Compound  Symmetry  System  Functional  Remark  Result
Ba2LaSbO6  R-3  Sb on La's site  r2SCAN with HSE06 band edges  -  transition level above valence band (+2/0) 2.93 eV; transition level below conduction band (+2/0) 2.93 eV; transition level above valence band (0/-2) 4.36 eV; transition level below conduction band (0/-2) 1.49 eV; transition level above valence band (-2/-4) 4.42 eV; transition level below conduction band (-2/-4) 1.44 eV
Ti5VC3  C2/m  -  r2SCAN  -  unscreened plasma energy of free electrons 3.07 eV; least unscreened plasma energy over polarisations 2.81 eV; lowest plasmon 9.52 eV; sunlight absorbed by an opaque piece 50 %; daylight through a 10 nm film 27 %; width of hyperbolic range 0.00 eV
orthorhombic PdInBi  Cmcm  -  r2SCAN+rVV10  -  mean Bader basin volume (Pd) 18.7 Å³; mean Bader basin volume (In) 18.7 Å³; mean Bader basin volume (Bi) 32.2 Å³
rhombohedral CdHfO$_3$  R3c  -  r2SCAN  -  density 8.82 g/cm³; energy above competing phases 19 meV/atom; cohesive energy 5.96 eV/atom
NaAlSe2  C2  +1.2% uniaxial strain along [010]  LMBJ  doubtful: the run may have ended in a false, metastable or unconverged electronic or spin state  computed band gap 4.8 eV
tetragonal IrPdPt$_2$  P4/mmm  -  r2SCAN  -  unscreened plasma energy of free electrons 6.79 eV; least unscreened plasma energy over polarisations 6.19 eV; plasmonic quality −ε1/ε2 at 633 nm 0.98; sunlight absorbed by an opaque piece 20 %; daylight through a 10 nm film 14 %; width of hyperbolic range 0.00 eV
tetragonal Zn$_2$GeTe$_4$  I$\bar{4}$2m  -  HSE06 + SOC  -  undoped Seebeck coefficient (a, 600 K) -29 μV/K; undoped Seebeck coefficient (a, 900 K) -18 μV/K; undoped Seebeck coefficient (c, 600 K) 80 μV/K; undoped Seebeck coefficient (c, 900 K) 103 μV/K
Nb2Ni3Ga  P63/mmc  -  r2SCAN  -  volume 13 Å³ per atom
orthorhombic Ce$_3$Au$_6$Sn$_5$  Pmmn  -  r2SCAN  -  states at the Fermi level per eV per atom of its element (Ce 5d) 0.51; states at the Fermi level per eV per atom of its element (Ce 4f) 0.43; states at the Fermi level per eV per atom of its element (Au 5d) 0.080; states at the Fermi level per eV per atom of its element (Sn 5s) 0.046; states at the Fermi level per eV per atom of its element (Sn 5p) 0.29
wurtzite-stannite Cu$_2$CdGeSe$_4$  -  self-trapped electron polaron  r2SCAN  no self-trapped carrier was found  trapping energy 0.00 eV
tetragonal La$_3$Pd$_2$Cu  P4/mmm  -  r2SCAN  -  states at the Fermi level per eV per atom of its element (La 5d) 0.90; states at the Fermi level per eV per atom of its element (La 4f) 0.11; states at the Fermi level per eV per atom of its element (Pd 4d) 0.17; states at the Fermi level per eV per atom of its element (Cu 3d) 0.12
hexagonal Rb$_5$PdAs$_2$  P6$_3$/mmc  -  r2SCAN+rVV10  -  states at the Fermi level per eV per atom of its element (Pd 4d) 0.54; states at the Fermi level per eV per atom of its element (As 4s) 0.003; states at the Fermi level per eV per atom of its element (As 4p) 0.72